1. TiRu3P2 [Pmc21]: DFT-r2SCAN reflectance (450 nm) 55 %, reflectance (550 nm) 58 %, reflectance (633 nm) 59 %, reflectance (650 nm) 59 %
2. Y$_{2}$ZrZn$_{3}$ [P$\bar{3}$m1], (10$\bar{1}$0) surface, 12.6 Å thick: HISS density of states within about 0.2 eV of the Fermi level 0.634 states/eV per atom
3. CuMg$_{2}$IrO$_{6}$ [P1]: DFT-r2SCAN bulk modulus 153 GPa
4. TiVOs$_{6}$B$_{16}$ [P$\bar{6}$m2]: DFT-r2SCAN net magnetic moment 0.0 μB/atom
5. substitutional Al on the Si site at the TiSi(111)/Si(001) interface, sheet concentration of 1.12×10¹⁴ atoms/cm²: DFT-r2SCAN (remark: an idealized interface; this method failed its lab check) energy relative to the main interface site (in place of Si, in the interior of Si) 1.20 eV, energy relative to the main interface site (in place of Si, in the seventh atomic layer of Si) 1.06 eV, energy relative to the main interface site (in place of Si, in the third atomic layer of Si) 0.62 eV, energy relative to the main interface site (in place of Si, in the second atomic layer of Si) 0.13 eV, energy relative to the main interface site (in place of Si, in the first atomic layer of Si) 0.00 eV, energy relative to the main interface site (in place of Si, in the interior of TiSi) 1.06 eV
6. RhSn$_{4}$S$_{8}$ [R$\bar{3}$m]: DFT-r2SCAN states at the Fermi level per eV per atom of its element (Rh 4d) 1.00, states at the Fermi level per eV per atom of its element (Sn 5s) 0.080, states at the Fermi level per eV per atom of its element (Sn 5p) 0.14, states at the Fermi level per eV per atom of its element (S 3p) 0.12
7. Hf$_{2}$W$_{4}$Co$_{6}$Si [R$\bar{3}$m], double counting: fixed, bands: r2scan, kelvin: 600: r2SCAN+DMFT at 600 K with a fixed double counting magnetic ions' share of the states at the poorer edge of the gap by DMFT, taken as 0 if there is no gap or a wide band sets it 0.00 %
8. TlHgCl3 [Pnma]: MS2 formation energy -0.8 eV/atom